r2SCAN+rVV10 gives TlGaZrBr₆ (space group P-31c, trigonal) a number of electrons in occupied 4d states per Zr atom of 2.5, a number of electrons in occupied 4p states per Br atom of 5.3 and a DOS-weighted average of E − E_VBM over occupied Br 4p states of -2.49 eV.
r²SCAN predicts that Sc5TiRu6 (space group Immm) has a number of electrons in occupied 3d states per Sc atom of 1.8, a scandium 3d band centre (filled states only, Fermi level at zero) of -1.87 eV, a number of electrons in occupied 3d states per Ti atom of 2.7, a titanium 3d band centre (filled states only, Fermi level at zero) of -1.97 eV, a number of electrons in occupied 4d states per Ru atom of 7.5 and a ruthenium 4d band centre (filled states only, Fermi level at zero) of -1.80 eV.
r2SCAN+U predicts that Tl₂PuBr₂Cl₄ (space group C2/m, monoclinic) has a number of electrons in occupied 4p states per Br atom of 5.3, a DOS-weighted average of E − E_VBM over occupied Br 4p states of -1.04 eV, a number of electrons in occupied 3p states per Cl atom of 5.3 and a DOS-weighted average of E − E_VBM over occupied Cl 3p states of -1.71 eV.
r²SCAN predicts that La₂Mg₆Ag₃ (space group P-62m, hexagonal) has a number of electrons in occupied 5d states per La atom of 2.5, a lanthanum 5d band centre (filled states only, Fermi level at zero) of -1.42 eV, a number of electrons in occupied 4f states per La atom of 0.1, a lanthanum 4f band centre (filled states only, Fermi level at zero) of -1.18 eV, a number of electrons in occupied 4d states per Ag atom of 9.8 and a silver 4d band centre (filled states only, Fermi level at zero) of -5.22 eV.
r2SCAN+rVV10 gives La6Ga2NF (space group Fm-3m) a number of electrons in occupied 4p states per Ga atom of 2.2, a gallium 4p band centre (filled states only, Fermi level at zero) of -1.37 eV, a number of electrons in occupied 2p states per N atom of 3.7, a nitrogen 2p band centre (filled states only, Fermi level at zero) of -3.84 eV, a number of electrons in occupied 2p states per F atom of 5.3 and a fluorine 2p band centre (filled states only, Fermi level at zero) of -9.16 eV.
r²SCAN predicts that La₄ScAg₅ (space group P4/mmm, tetragonal) has a number of electrons in occupied 4d states per Ag atom of 9.7 and a silver 4d band centre (filled states only, Fermi level at zero) of -5.10 eV.
r2SCAN+rVV10 gives vanadium(IV) sulfide (VS₂) (space group R-3m, rhombohedral) a number of electrons in occupied 3d states per V atom of 3.7, a vanadium 3d band centre (filled states only, Fermi level at zero) of -2.97 eV, a number of electrons in occupied 3p states per S atom of 4.4 and a sulfur 3p band centre (filled states only, Fermi level at zero) of -3.48 eV.
r2SCAN+U predicts that Rb₂LiMoF₆ (space group Fm-3m, cubic) has a number of electrons in occupied 4p states per Rb atom of 6.0, a DOS-weighted average of E − E_VBM over occupied Rb 4p states of -9.30 eV, a number of electrons in occupied 4d states per Mo atom of 3.9, a DOS-weighted average of E − E_VBM over occupied Mo 4d states of -2.48 eV, a number of electrons in occupied 2p states per F atom of 5.7 and a DOS-weighted average of E − E_VBM over occupied F 2p states of -4.00 eV.